Calculated properties

We ran r2SCAN on orthorhombic Ag2F7Hg2Rb (space group Immm) and found that its electrons per atom (filled shells, F 2p) is 5.7 and its band centre from the valence band top (filled shells, F 2p) is -3.76 eV.
We ran r2SCAN on rhombohedral BaGaIrNi (space group R3m) and found that its electrons per atom (filled shells, Ba 5p) is 6.0, its band centre from the Fermi level (filled shells, Ba 5p) is -13.93 eV, its electrons per atom (filled shells, Ni 3d) is 8.9, its band centre from the Fermi level (filled shells, Ni 3d) is -1.86 eV, its electrons per atom (filled shells, Ir 5d) is 8.2 and its band centre from the Fermi level (filled shells, Ir 5d) is -2.73 eV.
When orthorhombic La2PdSn4 (space group Amm2) is calculated with r2SCAN, the electrons per atom (filled shells, Sn 5s) is 1.4, the band centre from the Fermi level (filled shells, Sn 5s) is -7.26 eV, the electrons per atom (filled shells, Sn 5p) is 2.7 and the band centre from the Fermi level (filled shells, Sn 5p) is -2.34 eV.
We ran r2SCAN on CrPd5Cu2 (space group Pbam) and found that its electrons per atom (filled shells, Cr 3d) is 4.8, its band centre from the Fermi level (filled shells, Cr 3d) is -2.04 eV, its electrons per atom (filled shells, Pd 4d) is 9.4, its band centre from the Fermi level (filled shells, Pd 4d) is -2.84 eV, its electrons per atom (filled shells, Cu 3d) is 9.8 and its band centre from the Fermi level (filled shells, Cu 3d) is -2.28 eV.
We ran r2SCAN+rVV10 on CaAl2Se4 (space group Cccm) and found that its electrons per atom (filled shells, Al 3p) is 1.7, its electrons per atom (filled shells, Se 4p) is 4.8 and its band centre from the valence band top (filled shells, Se 4p) is -1.97 eV.
We ran r2SCAN+U on tetragonal BaCu4O17P4Ti (space group P4/nmm) and found that its electrons per atom (filled shells, Ba 5p) is 6.0, its band centre from the valence band top (filled shells, Ba 5p) is -10.29 eV, its electrons per atom (filled shells, Cu 3d) is 9.2, its band centre from the valence band top (filled shells, Cu 3d) is -3.24 eV, its electrons per atom (filled shells, Ti 3d) is 2.0 and its band centre from the valence band top (filled shells, Ti 3d) is -3.06 eV.
We ran r2SCAN on hexagonal GeIn2Ti6 (space group P-62m) and found that its electrons per atom (filled shells, Ti 3d) is 2.9, its band centre from the Fermi level (filled shells, Ti 3d) is -1.29 eV, its electrons per atom (filled shells, In 5s) is 1.2, its band centre from the Fermi level (filled shells, In 5s) is -6.07 eV, its electrons per atom (filled shells, In 5p) is 2.7 and its band centre from the Fermi level (filled shells, In 5p) is -2.33 eV.
When monoclinic C6H6ClNO2S (space group Cc) is calculated with r2SCAN+rVV10, the electrons per atom (filled shells, C 2p) is 2.8, the band centre from the valence band top (filled shells, C 2p) is -4.16 eV, the electrons per atom (filled shells, H 1s) is 0.6, the band centre from the valence band top (filled shells, H 1s) is -5.77 eV, the electrons per atom (filled shells, O 2p) is 4.8 and the band centre from the valence band top (filled shells, O 2p) is -3.13 eV.